Simulation summary

Task: estimate the r²SCAN+U result for MnPaF6 (R-3).
Answer: formation energy -3.7 eV/atom

Task: estimate the PET-OMAD-S (machine-learned potential) result for HgIn₂PbCl₄ (C2/m).
Answer: lowest optical phonon at the zone centre (negative if imaginary) 15.97 cm⁻¹

Q: What does r2SCAN meta-GGA give for Zr₂TaPt (P4/mmm)?
A: The formation energy is -0.5 eV/atom.

Task: estimate the r2SCAN meta-GGA result for ScZr2AlN (P4/mmm).
Answer: quadrupole coupling size (Zr) 72.0 MHz, highest NQR line (Zr) 21.0 MHz, field gradient Vzz (Al) -0.29 ×10²¹ V/m², field gradient's asymmetry (Al) 0.00, quadrupole coupling size (Al) 1.04 MHz and highest NQR line (Al) 0.313 MHz